| Compound | Symmetry | Theory | Result |
|---|---|---|---|
| SrLiAs | P63/mmc | r2SCAN | volume of the conventional unit cell (Z = 2) 143.1 Å³ |
| La3SbBi2 | Immm, No. 71 | HSE06 | volume of the conventional unit cell (Z = 2) 431.0 Å³ |
| BaLa2O2 | I4/mmm, No. 139 | r2SCAN | volume of the conventional unit cell (Z = 2) 343.2 Å³ |
| Nd2FeCo17Si8 | Fmmm | r2SCAN | volume of the conventional unit cell 1384 Å³; number of formula units Z 4; volume per atom 12.36 Å³ |
| CoSnO3 | R3c | r2SCAN | volume of the conventional unit cell (hexagonal axes, 30 atoms) 335.7 Å³; volume per atom 11.19 Å³ |
| AlCr2TiN4 | P3m1, No. 156 | r2SCAN | volume of the conventional unit cell 152.3 Å³; number of formula units Z 2 |
| NbIr3 | R-3m, No. 166 | r2SCAN | volume of the conventional unit cell (hexagonal axes) 178.5 Å³; number of atoms in the cell 12 |
| SbGaN2 | P-3m1, No. 164 | SevenNet-l3i5 (machine-learned potential) | volume of the conventional unit cell 159.0 Å³; number of atoms in the cell 12 |